Computed values

Calculations on Ce2Ni7-type Th$_{2}$Co$_{7}$ with DFT (r2SCAN) yield an energy above hull of 53 meV/atom, a cohesive energy of 5.03 eV/atom, a states at Fermi level of 0.98 per eV per atom, an unenhanced Sommerfeld coefficient of 20.79 mJ/(mol K²), a density of 10.98 g/cm³ and a formation energy with spin-orbit coupling of -0.051 eV/atom.
Calculations on Al1 La1 Pd1 Zn2 (Imm2) with DFT (r2SCAN) yield an energy above hull of 57 meV/atom, a cohesive energy of 3.50 eV/atom, a states at Fermi level of 0.69 per eV per atom, an unenhanced Sommerfeld coefficient of 8.10 mJ/(mol K²) and a density of 6.79 g/cm³.
Calculations on Ge2 Si1 Sr2 (C2/m) with DFT (r2SCAN) yield an energy above hull of 55 meV/atom, a cohesive energy of 3.74 eV/atom, a states at Fermi level of 0.29 per eV per atom, an unenhanced Sommerfeld coefficient of 3.40 mJ/(mol K²) and a density of 4.43 g/cm³.
Calculations on Sr3MgRh3 (Cmcm) with DFT (r2SCAN) yield an energy above hull of 0.0 meV/atom, a cohesive energy of 3.65 eV/atom, a states at Fermi level of 0.39 per eV per atom, an unenhanced Sommerfeld coefficient of 6.37 mJ/(mol K²) and a density of 5.73 g/cm³.
With r²SCAN+U, we obtain for Cu1 F1 Mn1 O3 (Imma) an energy above hull of 93 meV/atom, a states at Fermi level of 0.04 per eV per atom, an unenhanced Sommerfeld coefficient of 0.60 mJ/(mol K²) and a density of 5.38 g/cm³.
With DFT (r2SCAN), we obtain for C3 Ta4 Y2 Zn3 (C2/c) an energy above hull of 36 meV/atom, a cohesive energy of 6.17 eV/atom, a states at Fermi level of 0.39 per eV per atom, an unenhanced Sommerfeld coefficient of 11.2 mJ/(mol K²), a density of 10.08 g/cm³ and a formation energy with spin-orbit coupling of -0.565 eV/atom.
With DFT (r2SCAN), we obtain for Ba12MgIn7 (R-3) an energy above hull of 86 meV/atom, a cohesive energy of 2.51 eV/atom, a states at Fermi level of 0.39 per eV per atom, an unenhanced Sommerfeld coefficient of 18.4 mJ/(mol K²) and a density of 4.27 g/cm³.
With DFT (r2SCAN), we obtain for Au1 Pd8 Sr3 (R$\bar{3}$m) an energy above hull of 0.0 meV/atom, a cohesive energy of 4.04 eV/atom, a states at Fermi level of 0.57 per eV per atom, an unenhanced Sommerfeld coefficient of 16.2 mJ/(mol K²), a density of 9.25 g/cm³ and a formation energy with spin-orbit coupling of -0.574 eV/atom.